DFT results

1. hexagonal Ru$_{3}$Rh (P$\bar{6}$m2, hexagonal): DFT-PBE unit cell volume (Z = 1) 55.33 Å³
2. monoclinic Ba$_{2}$Zn$_{2}$Ge (C2/c, monoclinic): DFT (r2SCAN) unit cell volume 579.0 Å³, number of atoms in the cell 20
3. hexagonal AlN (P$\bar{6}$m2, hexagonal): rev-vdW-DF2 unit cell volume 47.88 Å³, number of formula units Z 2
4. orthorhombic Ga$_{2}$AlP$_{3}$ (C222, orthorhombic): PET-OMat-S (machine-learned potential) volume of the conventional unit cell (24 atoms) 501.0 Å³
5. orthorhombic Sc$_{5}$MgAu$_{6}$ (Immm, orthorhombic): DFT (r2SCAN) unit-cell volume (24 atoms) 459.1 Å³, volume per atom 19.13 Å³
6. monoclinic Ba$_{3}$SrCa$_{2}$Pd$_{3}$Ag$_{3}$ (C2, monoclinic): r2SCAN+D3(BJ) cell volume V 695.8 Å³, number of formula units Z 2
7. trigonal Y$_{3}$C$_{2}$ (P$\bar{3}$m1, trigonal): PET-MAD-S 1.6 (machine-learned potential) volume of the conventional unit cell 105.2 Å³, number of formula units Z 1
8. monoclinic Sc$_{3}$Al$_{2}$N$_{5}$ (C2/m, monoclinic): DFT-PBE unit-cell volume 207.9 Å³, number of atoms in the cell 20
9. cubic ScCu$_{4}$In (F$\bar{4}$3m, cubic): DFT (r2SCAN) unit cell volume (24 atoms) 346.4 Å³
10. monoclinic Y$_{4}$As$_{2}$SbBi (P2/m, monoclinic): DFT-PBEsol unit-cell volume (Z = 1) 211.7 Å³
11. Fe15Co12Cu2Ga3 (P-4m2): DFT (r2SCAN) unit cell volume 374.4 Å³, number of atoms in the cell 32, volume per atom 11.70 Å³
12. monoclinic Na$_{2}$ZrS$_{3}$ (C2/m, monoclinic): r2SCAN+D3 conventional cell volume 491.8 Å³, number of formula units Z 4, volume per atom 20.49 Å³
13. Ca2OTe (P4/nmm): r2SCAN-L unit cell volume 181.9 Å³, number of formula units Z 2
14. rhombohedral KYS$_{2}$ (R3m, rhombohedral): DFT-PBEsol cell volume V (hexagonal axes) 303.3 Å³, number of atoms in the cell 12
15. trigonal MgHgTe$_{2}$ (P3m1, trigonal): DFT (r2SCAN) cell volume 138.7 Å³, number of formula units Z 1
16. trigonal CaGe$_{2}$ (P$\bar{3}$m1, trigonal): DFT (r2SCAN) conventional cell volume 69.12 Å³, number of formula units Z 1
17. monoclinic Y$_{5}$Se$_{7}$ (C2/m, monoclinic): DFT-PBEsol cell volume 601.4 Å³, number of formula units Z 2
18. hexagonal HfZrN$_{2}$ (P$\bar{6}$m2, hexagonal): DFT (r2SCAN) volume of the conventional unit cell 47.15 Å³, number of atoms in the cell 4, volume per atom 11.79 Å³
19. monoclinic Ni$_{3}$Sn$_{2}$Sb$_{2}$ (Cm, monoclinic): MACE-MPA-0 (machine-learned potential) unit cell volume (14 atoms) 260.1 Å³
20. ZrMoN2 (Pnma): DFT (r2SCAN) unit cell volume 176.3 Å³, number of formula units Z 4, volume per atom 11.02 Å³
21. monoclinic ScGaSi$_{2}$O$_{7}$ (C2, monoclinic): DFT-PBE unit cell volume (Z = 2) 245.9 Å³
22. triclinic C$_{12}$H$_{32}$Br$_{2}$NiO$_{4}$S$_{6}$ (P$\bar{1}$, triclinic): r2SCAN+rVV10 unit cell volume 552.9 Å³, number of atoms in the cell 57, volume per atom 9.700 Å³
23. orthorhombic BaSr$_{3}$O$_{8}$ (Pmm2, orthorhombic): DFT (r2SCAN) conventional cell volume (12 atoms) 221.4 Å³
24. trigonal MnTl$_{3}$Al$_{2}$ (P321, trigonal): DFT-PBE volume of the conventional unit cell 277.3 Å³, number of atoms in the cell 12
25. NiAl3 (Pnma): DFT (r2SCAN) conventional cell volume (16 atoms) 229.1 Å³
26. monoclinic SnTaNbS$_{4}$O$_{2}$ (Cm, monoclinic): SevenNet-0 (machine-learned potential) conventional cell volume 369.5 Å³, number of atoms in the cell 18, volume per atom 20.53 Å³
27. cubic MgNi$_{27}$Si$_{26}$ (Pm$\bar{3}$m, cubic): DFT (r2SCAN) volume of the unit cell 593.5 Å³, number of formula units Z 1
28. tetragonal Y$_{2}$ScInN$_{4}$ (P4/mmm, tetragonal): optB86b-vdW cell volume (8 atoms) 107.4 Å³
29. orthorhombic SrCaIr$_{2}$Fe$_{2}$Sn$_{4}$ (C222, orthorhombic): DFT-PBEsol (remark: not the ground state) unit cell volume (20 atoms) 424.4 Å³
30. CsCl-type UAs: DFT (LDA) cell volume 39.70 Å³, number of formula units Z 1
31. trigonal Li$_{4}$Cr$_{5}$O$_{12}$ (P$\bar{3}$, trigonal): PBE+U volume of the unit cell (21 atoms) 203.7 Å³
32. tetragonal Zn$_{5}$S$_{3}$Se$_{2}$ (I$\bar{4}$m2, tetragonal): DFT-PBEsol unit-cell volume 408.5 Å³, number of atoms in the cell 20